Fm-3m SnTe(100) on I4/mmm Ba2ZrO4(001) by r2SCAN+rVV10 => work per unit area to separate the interface into two free surfaces 0.58 J/m2, smallest cross-interface atomic separation 2.06 Å, interface dipole Δ 1.75 eV